DFT results

trigonal C6 Nb1 Si3 Ta2 (P3m1) by HSE12s -> unit cell volume 145.5 Å³, number of formula units Z 1